First-principles data

Q: What does DFT (r2SCAN) give for B15 K7 Lu2 O30 Sr1 [R32]?
A: The cell volume V (hexagonal axes) is 2252 Å³ and the number of atoms in the cell is 165.

Task: estimate the DFT (r2SCAN) result for Hf10Pt3B17 [Amm2].
Answer: cell volume 1316 Å³, number of atoms in the cell 120 and volume per atom 10.97 Å³